We ran r2SCAN meta-GGA on La<sub>3</sub>VC<sub>3</sub> in #63 and found that its net magnetic moment is 0.00 μB per atom.
When BaPtGe2As in I4mm is calculated with r2SCAN meta-GGA, the net magnetic moment is 0.00 μB per atom.
We ran DFT (PBEsol) on ZrBeGa in P-6m2 and found that its net magnetic moment is 0.00 μB per atom.
When Bi<sub>2</sub>ICl in #12 is calculated with r2SCAN+rVV10, the net magnetic moment is 0.00 μB per atom.
We ran r2SCAN meta-GGA on NaPSeS<sub>2</sub> in #4 and found that its net magnetic moment is 0.00 μB per atom.
When PtFe in #166 ((0001) biaxial strain, ε = -2%) is calculated with DFT (PBEsol) (remark: not the ground state), the net magnetic moment is 0.00 μB per atom. As measured, unstrained PtFe (L1_0, P4/mmm) has a saturation moment per atom of 1.7 μB (approximate value, magnetometry).
We ran r2SCAN meta-GGA on Cs<sub>2</sub>UTiSe<sub>6</sub> in #164 (remark: the magnetic order is undecided) and found that its net magnetic moment is 0.01 μB per atom.
We ran r2SCAN+U on Li<sub>2</sub>CrO<sub>3</sub> in #12 and found that its net magnetic moment is 0.00 μB per atom.
We ran HSE06 hybrid DFT on ZnBe<sub>4</sub>SeS<sub>4</sub> in #44 and found that its net magnetic moment is 0.00 μB per atom.
When NiPS in #4 is calculated with r2SCAN meta-GGA, the net magnetic moment is 0.00 μB per atom.
We ran r2SCAN+U+rVV10 on NaCrCl3 in C2221 and found that its net magnetic moment is 0.00 μB per atom.
We ran HSE06 hybrid DFT on KCuO in #139 and found that its net magnetic moment is 0.00 μB per atom.
We ran DFT (PBEsol) on Na<sub>3</sub>GdMn<sub>2</sub>O<sub>6</sub> in #2 and found that its net magnetic moment is 0.00 μB per atom.
We ran r2SCAN meta-GGA on Lu<sub>3</sub>Al<sub>2</sub>F<sub>15</sub> in #167 and found that its net magnetic moment is 0.00 μB per atom.
When LaNiAs in #187 is calculated with r2SCAN meta-GGA, the net magnetic moment is 0.00 μB per atom.
We ran r2SCAN meta-GGA on antiperovskite Ca<sub>3</sub>PbO and found that its net magnetic moment is 0.00 μB per atom.
When Fe<sub>4</sub>OsRh<sub>3</sub> in #229 is calculated with r2SCAN meta-GGA (remark: the magnetic order is undecided), the net magnetic moment is 2.25 μB per atom.
We ran r2SCAN+rVV10 on Cs<sub>2</sub>NaAlH<sub>6</sub> in #225 and found that its net magnetic moment is 0.00 μB per atom.
We ran r2SCAN meta-GGA on Li<sub>8</sub>Sn in #139 and found that its net magnetic moment is 0.00 μB per atom.
When BePt(CN)<sub>2</sub> in #160 is calculated with r2SCAN meta-GGA, the net magnetic moment is 0.00 μB per atom.
When Tl3PbBi in I4mm is calculated with r2SCAN+rVV10, the net magnetic moment is 0.00 μB per atom.
We ran r2SCAN+rVV10 on RaBeSe<sub>2</sub> in #12 and found that its net magnetic moment is 0.00 μB per atom.
We ran r2SCAN+rVV10 on Ge<sub>4</sub>As<sub>2</sub>Te<sub>7</sub> in #166 and found that its net magnetic moment is 0.00 μB per atom.
We ran r2SCAN meta-GGA on Ca<sub>3</sub>HgTl in #26 and found that its net magnetic moment is 0.00 μB per atom.
We ran r2SCAN+rVV10 on Cs<sub>2</sub>BaSrI<sub>6</sub> in #12 and found that its net magnetic moment is 0.00 μB per atom.
When Sc2CrWO6 in R32 is calculated with r2SCAN meta-GGA, the net magnetic moment is 0.00 μB per atom.
We ran r2SCAN meta-GGA on Ni<sub>5</sub>Al<sub>6</sub>Si<sub>4</sub> in #139 and found that its net magnetic moment is 0.00 μB per atom.
When Li<sub>2</sub>CaRh<sub>4</sub>Ge<sub>2</sub> in #139 is calculated with r2SCAN meta-GGA, the net magnetic moment is 0.00 μB per atom.
We ran r2SCAN+rVV10 on PbCuSF in P4/nmm and found that its net magnetic moment is 0.00 μB per atom.
We ran r2SCAN+rVV10 on Ba<sub>3</sub>SbBr<sub>3</sub> in #221 and found that its net magnetic moment is 0.00 μB per atom.
We ran HSE06 hybrid DFT on SrCa4O5 in R-3m and found that its net magnetic moment is 0.00 μB per atom.
When bismuthinite (bismuth trisulfide) in #62 is calculated with r2SCAN+rVV10, the net magnetic moment is 0.00 μB per atom.